First-principles data

## Ga₅As₂Sb₃ [R3m, rhombohedral]
r2SCAN meta-GGA results
conventional cell volume (hexagonal axes, 30 atoms): 792.2 Å³

## PtPdNi₂Si₄ [Pm, monoclinic]
SevenNet-0 (machine-learned potential) results
conventional cell volume (8 atoms): 109.5 Å³
volume per atom: 13.69 Å³

## BiTcO₅ [P1̄, triclinic]
rev-vdW-DF2 results
conventional cell volume (Z = 4): 460.6 Å³

## GaGeSe [R-3m]
r2SCAN+rVV10 results
conventional cell volume (hexagonal axes, 18 atoms): 433.4 Å³

## Sr₄RhAg [C2/c, monoclinic]
DFT (PBEsol) results
conventional cell volume: 807.2 Å³
number of formula units Z: 4

## MgCdSeTe [R3m]
PET-MAD-S 1.6 (machine-learned potential) results
conventional cell volume (hexagonal axes, 12 atoms): 369.3 Å³

## SbB₃S₆ [P1̄, triclinic]
r2SCAN meta-GGA results
conventional cell volume: 555.6 Å³
number of formula units Z: 2
volume per atom: 27.78 Å³

## Pb2Bi2S5 [P-3m1]
rev-vdW-DF2 results
conventional cell volume: 236.0 Å³
number of formula units Z: 1

## Ba₂HfO₄ [I4/mmm, tetragonal]
DFT (PBEsol) results
conventional cell volume (Z = 2): 229.3 Å³
volume per atom: 16.38 Å³

## VMoC [I4̄m2, tetragonal]
r2SCAN meta-GGA results
conventional cell volume (Z = 4): 141.8 Å³

## TiAuAl [P6̄2m, hexagonal]
MS-PBEl results
conventional cell volume: 149.1 Å³
number of atoms in the cell: 9

## In₂AlSb₃ [P3m1, trigonal]
PET-MAD-S 1.6+D3(BJ) (machine-learned potential) results
conventional cell volume (12 atoms): 390.4 Å³

## monoclinic TaNi₃
DFT (PBE) results
conventional cell volume: 198.1 Å³
number of formula units Z: 4

## InGa3Al2N6 [Cm]
MACE-MPA-0 (machine-learned potential) results
conventional cell volume: 287.3 Å³
number of atoms in the cell: 24

## ScHfN₂Cl [P3m1, trigonal]
r2SCAN+rVV10 results
conventional cell volume: 75.15 Å³
number of formula units Z: 1

## NbCdI₄ [C2/m, monoclinic]
r2SCAN+D3(BJ) results
conventional cell volume (12 atoms): 405.1 Å³

## CuAuInAlTe4 [I-4]
r2SCAN+rVV10+SOC results
conventional cell volume: 473.9 Å³
number of formula units Z: 2

## SrPd2PAs [P4mm]
SevenNet-l3i5 (machine-learned potential) results
conventional cell volume (Z = 1): 96.67 Å³

## La₁₂In₃Al [P4/mmm, tetragonal]
r2SCAN meta-GGA results
conventional cell volume: 515.8 Å³
number of formula units Z: 1

## C₂H₄N₂Te₂ [P2₁/c, monoclinic]
rVV10 results
conventional cell volume (20 atoms): 317.2 Å³

## NaAc₄AuO₈ [Cmmm, orthorhombic]
r2SCAN meta-GGA results
conventional cell volume: 464.5 Å³
number of formula units Z: 2

## LaTi₂SbO₆ [Cm, monoclinic]
DFT (PBEsol) results
conventional cell volume: 246.2 Å³
number of formula units Z: 2
volume per atom: 12.31 Å³

## Mg₆La₂Ge₃ [P6̄2m, hexagonal]
PET-OMAD-S (machine-learned potential) results
conventional cell volume (11 atoms): 252.5 Å³
volume per atom: 22.96 Å³

## TiNbRu6 [P4/mmm]
OFR2 results
conventional cell volume (Z = 1): 112.9 Å³